Compound; Symmetry; Functional; Calculated band gap by G0W0 [eV]
monoclinic LiAlP2S6; C2; G0W0 from r²SCAN; 4.30